1. Tc3Ti2 (space group I4/mmm): r2SCAN with the coupling to phonons linear specific heat coefficient γel (r2SCAN, incl. any SOC correction) 5.37 mJ/(mol K²)
2. ZnCuIrLa (space group R3m): DFT-PBEsol K0 92 GPa
3. cubic Ir(111)/rhombohedral GeSb2Te4(0001) interface: r2SCAN+rVV10 (remark: this method failed a lab check: work of separation) work of separation 1.74 J m-2
4. chalcopyrite AgFeSe2 (space group I-42d): rVV10 volume per atom 24.4 Å³/atom
5. Sn9TiO20 (space group C2/m), at 600 K: DFT-r2SCAN 50% thermal conductivity accumulation frequency at 100 nm grain size 105 cm-1, 90% thermal conductivity accumulation frequency at 100 nm grain size 244 cm-1
6. Cr6O11 (space group P-1): DFT-HSE06 calculated band gap Eg 0.20 eV
7. vaterite-type yttrium borate (space group C2/c): DFT-r2SCAN elastic modulus c44 122 GPa, elastic modulus c55 125 GPa, elastic modulus c66 95.7 GPa, elastic modulus c15 1.1 GPa, elastic modulus c25 -3.3 GPa, elastic modulus c35 7.9 GPa
8. SnTi16Sr15O48 (space group Fmm2): DFT-HSE06 calculated band gap with SOC 2.63 eV, crystallographic density Dx 5.16 g/cm^3, formation energy with respect to competing phases 11 meV atom⁻¹
9. amorphous ZrO2, Cl on O's site, mean over sites, Fermi level at the valence band's top, against Cl2 molecules and O2 molecules: DFT-HSE06 (remark: this method failed its lab check; a learned potential made the glass) E_form for charge state +1 -0.81 eV
10. Bi2Au8Sb (space group C2/m): MS1 (remark: doubtful: it includes the strain energy of another functional's geometry) formation enthalpy 0.03 eV/atom
11. K2PdS2 (space group Immm), (010) surface, ending in S over K2Pd: DFT-r2SCAN E_surf 0.60 J m-2
12. K2RuCl6 (potassium hexachlororuthenate(IV)) (space group C2/m): r2SCAN+rVV10 shifted to the HSE06 gap RI (long-wavelength limit) 1.98, high-frequency relative permittivity 3.90, refractive index at a wavelength of 589 nm 2.09, birefringence Δn at long wavelengths 0.103, optical birefringence at 589 nm 0.169, threshold energy for direct absorption of 1 per micrometer 2.95 eV